Calculated properties

With r2SCAN, we obtain for Ba$_{2}$Au$_{5}$Ge$_{2}$ [P4/mmm] an EFG asymmetry parameter η at the Ge site of 0.00.